Crystal  Space group  Case  Functional  Remark  VBM depth below vacuum [eV]
TiGe2O6  C2/c  (100) surface, ending in 2 O over Ge, from the bulk band edges  HSE06 hybrid DFT  -  9.2
Dion–Jacobson RbLaNb₂O₇ (010)  Imma, No. 74  -  r²SCAN+rVV10  -  4.8
TlZnPO4  P21  (100) surface, ending in Tl over O, from the bulk band edges  HSE06 hybrid DFT  -  6.9
La2Mn2O3Se2  I4/mmm  (103) surface, ending in Se over O, from the bulk band edges  HSE06 hybrid DFT  -  4.8
Y₃Sc₂InN₆ (100)  C2/m, No. 12  10.0 Å slab  HSE06 hybrid DFT  -  3.6
MgCd₂Te₃ (010)  Cc, No. 9  MgCdTe₂-terminated, with MgCdTe₂ beneath, from the bulk band edges  HSE06 hybrid DFT  -  6.0
La₂Ni₂O₅ (001)  C2/c, No. 15  terminated by half a plane of O, with half a plane of O and La₂O beneath, from the bulk band edges  r²SCAN+U  -  4.2
PaCl4  I41/amd  (112) surface, ending in Cl over Cl and Pa, from the bulk band edges  r²SCAN+rVV10  -  5.8
magnesium chromate (001)  C2/m, No. 12  terminated by 2 O, with Mg beneath, from the bulk band edges  r2SCAN meta-GGA  -  7.7
YLF (001)  I4₁/a, No. 88  8.0 Å slab  HSE06 hybrid DFT  -  10.3
Ba₂NbWN₅ (100)  Cmc2₁, No. 36  Ba₂NbWN₅-terminated, with Ba₂NbWN₅ beneath, from the bulk band edges  HSE06 hybrid DFT  -  4.6
BaMnO(BO₃)  Pnma, No. 62  (101) surface plane, terminated by O (out of BaO₃), with B, Ba, BaO₂ (out of BaO₃) and O beneath, from the bulk band edges  r²SCAN+U  -  4.2
potassium manganese fluoride  -  (100) slab, ~9 Å thick  HSE06 hybrid DFT  not the ground state  5.5
CaGe₂VO₇ (001)  C2, No. 5  O-terminated, with Ge beneath, from the bulk band edges  HSE06 hybrid DFT  -  6.7
Cu₃In₂GaSe₆ (001)  C2, No. 5  CuInSe-terminated, with Se beneath, from the bulk band edges  HSE06 hybrid DFT  -  5.6
SrSc₂S₄ (001)  Pnma, No. 62  S-terminated, with Sr beneath, from the bulk band edges  HSE06 hybrid DFT  -  6.1
Hg₂AuInTe₄ (001)  I4̄2m, No. 121  -  r²SCAN+rVV10  -  5.0
Pb2(HF2)(PF6)F2  P-1  (10-1) surface, ending in 2 F over F, from the bulk band edges  r²SCAN+rVV10  -  8.4
Ba₃NF₃ (100)  P2₁/m, No. 11  F-terminated, with Ba beneath, from the bulk band edges  HSE06 hybrid DFT  -  2.7
K₃NbSe₂Te₂ (110)  Fmm2, No. 42  12.1 Å slab  r2SCAN meta-GGA  -  5.4
Sr₂TmTaO₆ (001)  P2₁/c, No. 14  terminated by 2 O, with TmTa beneath, from the bulk band edges  r2SCAN meta-GGA  4f levels left out  6.0
BaCdOS  I-4m2  (110) surface  r2SCAN meta-GGA  -  4.7
RbTlTi₂O₅ (001)  P2₁/c, No. 14  -  r2SCAN meta-GGA  -  5.2
Ba₂TmInSe₅ (100)  Cmc2₁, No. 36  terminated by half a plane of Ba₂TmInSe₅, with Ba₂TmInSe₅ beneath, from the bulk band edges  HSE06 hybrid DFT  4f levels left out  5.3
scandium thiophosphate (011)  P1̄, No. 2  S-terminated, with S, P and Sc beneath, from the bulk band edges  HSE06 hybrid DFT  -  7.2
sodium stannate trihydrate (101̄1)  R3̄, No. 148  OH-terminated, with Na beneath, from the bulk band edges  r²SCAN+rVV10  -  5.6
CuInTeS (010)  Cc, No. 9  InTe-terminated, with S beneath, from the bulk band edges  HSE06 hybrid DFT  -  5.4
potassium hexachlorocadmate (011̄2)  R3̄c, No. 167  terminated by half a plane of K, with Cl beneath, from the bulk band edges  HSE06 hybrid DFT  -  6.2